Crystal  Symmetry  Theory  Formation energy [eV per atom]
KTlCl4  I-4, no. 82  r2SCAN+rVV10  -1.4
CsVMoCl6  P3m1  r2SCAN+U  -1.7